## CsCl-type YCu
SevenNet-l3i5 (machine-learned potential) results
unit cell volume: 42.08 Å³
number of formula units Z: 1